Computed values

Calculations on Ba4LuRe2O12 (R-3m) with r2SCAN meta-GGA yield a one-dimensional r.m.s. amplitude of vibration of barium atoms at 298 K of 0.088 Å, a one-dimensional r.m.s. amplitude of vibration of lutetium atoms at 298 K of 0.060 Å, a one-dimensional r.m.s. amplitude of vibration of rhenium atoms at 298 K of 0.058 Å and a one-dimensional r.m.s. amplitude of vibration of oxygen atoms at 298 K of 0.096 Å.

Calculations on MnAlN2 (I-42d) (double counting: following, bands: r2scan, kelvin: 600) with r²SCAN+DMFT at 600 K, paramagnetic yield an Eg (DMFT, paramagnetic) of 0.0 eV.

With DFT-LDA, we obtain for Hf3Te2Se (R32) a G_Hill of 72.66 GPa, a Hill Young's modulus EH of 183.7 GPa, a c11 of 181.2 GPa, a c12 of 80.29 GPa, a c13 of 108.7 GPa and a c33 of 233.4 GPa.

Calculations on a-Si0.68Mg0.22B0.1O1.153N0.384 with r²SCAN+rVV10 (remark: a learned potential made the glass) yield an average B Born effective charge Z* of 2.06 e, an average Mg Born effective charge Z* of 2.04 e, an average N Born effective charge Z* of -2.03 e, an average O Born effective charge Z* of -1.75 e and an average Si Born effective charge Z* of 3.17 e.

With r2SCAN meta-GGA, we obtain for MnNi4Zn5 (P4/mmm) an electron occupation of the 3d subshell per manganese atom of 5.8, a centre of gravity of the occupied Mn 3d states with respect to the Fermi energy of -3.03 eV, an electron occupation of the 3d subshell per nickel atom of 9.1, a centre of gravity of the occupied Ni 3d states with respect to the Fermi energy of -1.80 eV, an electron occupation of the 3d subshell per zinc atom of 10 and a centre of gravity of the occupied Zn 3d states with respect to the Fermi energy of -7.47 eV.

With optB88-vdW, we obtain for Sr2Pt4SnGeSi2 (P-4m2) (at 16 GPa) a DOS near EF (about ±0.2 eV) of 0.389 states/eV per atom.

Calculations on Na7US6 (R3) with r²SCAN shifted to the HSE06 gap yield a zero-frequency electronic refractive index of 2.00, an electronic contribution to the dielectric constant of 3.99, a RI at 589 nm of 2.10, a static electronic birefringence of 0.029, a Δn at 589 nm of 0.034 and an energy at which direct absorption first reaches 1 per micrometre of 3.12 eV.

Calculations on mobile holes (h⁺) in calcium ferrite-type strontium indium oxide with r²SCAN with spin–orbit coupling yield a thermoelectric power (TEP) at 900 K with doping of 1e+18 per cubic centimetre of 881 uV/K, a thermoelectric power (TEP) at 900 K with doping of 1e+19 per cubic centimetre of 683 uV/K, a thermoelectric power (TEP) at 900 K with doping of 1e+20 per cubic centimetre of 485 uV/K and a thermoelectric power (TEP) at 900 K with doping of 1e+21 per cubic centimetre of 286 uV/K.

With r2SCAN meta-GGA, we obtain for the (110) face of CsCN7 (cesium azidotetrazolate) (P212121) (top layer N, then N (out of CsN), 2 N (out of CN4), 2 N (out of 3 N), C, CsN, N (out of 3 N), CN2 (out of CN4), Cs (out of CsN), N and N) a surface energy γ of 0.11 J/m2.

With r2SCAN meta-GGA, we obtain for W2Ir2PtB5 (Imm2) a density of states at the Fermi level of 0.33 per eV per atom.

Calculations on Ga vacancy in CuGaOS (P21/c) with r²SCAN with HSE06 band edges (remark: further charges may be stable) yield an E(-2/-3) - E_VBM of 0.68 eV and an E_CBM - E(-2/-3) of 0.65 eV.

Calculations on Y2Ni4InSn3 (P-4m2) with r2SCAN meta-GGA yield a PDOS(EF) of yttrium 4d orbitals per eV per atom of Y of 0.76, a PDOS(EF) of nickel 3d orbitals per eV per atom of Ni of 0.61, a PDOS(EF) of indium 5s orbitals per eV per atom of In of 0.038, a PDOS(EF) of indium 5p orbitals per eV per atom of In of 0.34, a PDOS(EF) of tin 5s orbitals per eV per atom of Sn of 0.034 and a PDOS(EF) of tin 5p orbitals per eV per atom of Sn of 0.37.

With r2SCAN meta-GGA, we obtain for Ti4In (Immm) a heat of formation of -0.11 eV/atom.

Calculations on Y6GeAs2Te3 (C2/m) with r²SCAN+rVV10 yield a bare intraband plasma frequency ħω_p of 3.73 eV, a minimum unscreened plasma energy over polarizations of 3.13 eV, a position of the lowest plasmon resonance of 15.93 eV, an opaque-surface solar absorptance α_sol of 63 %, a visible transmittance T_vis at a film thickness of 10 nm of 49 % and a width of the hyperbolic region of 0.17 eV.

Calculations on CoAlSi (P21/m) (at a pressure of 3 GPa) with r2SCAN meta-GGA yield a DOS near EF (about ±0.2 eV) of 0.443 states/eV per atom.

With r²SCAN+U, we obtain for Na2SrUF8 (I-4m2) an electron occupation of the 6d subshell per uranium atom of 1.1, a centre of gravity of the occupied U 6d states with respect to the top of the valence band of -5.49 eV, an electron occupation of the 5f subshell per uranium atom of 2.6, a centre of gravity of the occupied U 5f states with respect to the top of the valence band of -1.06 eV, an electron occupation of the 2p subshell per fluorine atom of 5.6 and a centre of gravity of the occupied F 2p states with respect to the top of the valence band of -4.43 eV.